K3MoO3F3 in R3 was studied in DFT (r2SCAN) (remark: without LO-TO splitting), where its top zone-centre optical mode equals 908 cm⁻¹. the thorium osmium iridium boride Th3Os3Ir4B2 in R3m was studied in DFT (r2SCAN), where its shear modulus equals 65 GPa and its elastic modulus equals 178 GPa. Be4P2Te in P3m1 was studied in hybrid DFT (HSE06), where its computed E_g equals 0.86 eV. KIBr2 in Pa-3 was studied in DFT (r2SCAN), where its volume per atom equals 38.1 Å³/atom. RhCuIn2 intermetallic in P4/mmm was studied in DFT (PBEsol), where its volume per atom equals 16.3 Å³/atom. A sheet of In2SeS in P3m1 (1 layer) was studied in PET-MAD-S 1.6+D3(BJ) (machine-learned potential), where its cleaving energy equals 0.30 J/m^2. Within PBEsol+DMFT at 600 K with a fixed double counting, the lanthanum cobalt arsenide LaCo2As2 in I4/mmm (double counting: fixed, kelvin: 600) is found to have a minimum of the magnetic-ion character at the VBM and at the CBM (DMFT, 0 if gapless or if the gap is set by a wide band) of 0.0 %. Within HSEsol, Cs2Si2Se5 in I-42m is found to have a computed minimum direct band gap of 3.14 eV, a D_calc of 3.81 g/cc and a decomposition energy (negative if stable) of 22 meV atom⁻¹.